Computed values

Crystal & Symmetry & Theory & Imaginary part of the interband dielectric function at 3 eV & Imaginary part of the interband dielectric function at 5 eV \\
\hline
Sn$_{3}$Zn$_{5}$Sr$_{2}$ & No. 72 & r2SCAN & 19 & 5.1 \\